Computed values

DFT (r2SCAN) predicts that rhombohedral AlZrGe2N5 (space group R3m) has a net magnetic moment of 0.00 μB per formula unit. DFT (r2SCAN) predicts that rhombohedral Ga7Te10 (space group R32) has a total spin moment per formula unit of 0.00 μB. DFT-PBEsol gives trigonal U2N2Se (space group P-3m1) (remark: doubtful; other calculations of this phase find no net moment) a magnetic moment of 3.34 μB/formula unit. DFT-PBE predicts that tetragonal Co2CuAl (space group P4/mmm) (remark: another spin order may be lower) has a total spin moment of 1.24 μB per formula unit. PBEsol+SOC gives PuCo2Si2 (space group Fmmm) a total spin moment of 0.01 μB/formula unit. r2SCAN+rVV10 predicts that tetragonal IrTlGe (space group P4/nmm) has a net moment per formula unit of 0.00 μB. r2SCAN+rVV10 gives Ba2BiI (space group R-3m) a total spin moment of 0.00 μB per formula unit. DFT-PBEsol gives trigonal RuCoPbO6 (space group P312) a magnetic moment of 1.01 μB/formula unit.